compound, symmetry, method, result
AlGaPt2Ti2, "P-6m2, hexagonal", r2SCAN, energy above hull (E_hull) 13 meV/atom; cohesive energy 5.47 eV atom⁻¹; N(EF) 0.41 per eV per atom; bare electronic specific heat coefficient γ 5.82 mJ/(mol K²); density ρ 10.54 g/cm³; SOC-corrected formation energy -0.931 eV atom⁻¹
La4Ga6O15, Ima2, r2SCAN, constant-volume heat capacity at 50 K 95 J/(mol K); constant-volume heat capacity at 100 K 228 J/(mol K); constant-volume heat capacity at 200 K 398 J/(mol K); constant-volume heat capacity at 298 K 488 J/(mol K); constant-volume heat capacity at 600 K 580 J/(mol K); constant-volume heat capacity at 1000 K 608 J/(mol K)